| Compound | Space group | Functional | Result |
|---|---|---|---|
| Bi1 Ni2 P1 Te2 | Pm, #6 | BEEF-vdW | unit cell volume 138.1 Å³; number of formula units Z 1 |
| Ba4 S12 Sn1 Ti3 | I4mm, #107 | r²SCAN | unit cell volume 938.8 Å³; number of formula units Z 2 |
| Hf1 N1 | P63/mmc, #194 | GGA-PBE | volume of the unit cell (4 atoms) 48.00 Å³ |
| Lu2MnCo3 | R-3m | r²SCAN | unit cell volume (hexagonal axes, Z = 3) 277.9 Å³ |
| C2H6Hg | P21/c, #14 | HSE06+D3 | cell volume (36 atoms) 404.6 Å³ |
| HfNbCrN3 | C2 | r²SCAN | cell volume (Z = 2) 127.1 Å³ |
| Ir2 O6 Os1 | Pnnm, #58 | r²SCAN | unit cell volume 191.2 Å³; number of atoms in the cell 18 |
| Al1 In1 O3 | R32, #155 | GGA-PBEsol | unit cell volume (hexagonal axes) 317.7 Å³; number of formula units Z 6 |